{"formula": "Li2PdPtH6 (lithium palladium platinum hydride)", "sg": "R-3", "xc": "DFT (r2SCAN)", "average interband contribution to Im(ε) in the 800–2500 nm range": 17}
{"formula": "CuSnS3 (copper tin sulfide)", "sg": "R-3", "case": "-2.25% uniaxial strain parallel to [0001]", "xc": "HSE06+D3(BJ)", "mean atomic volume [Å^3/atom]": 19}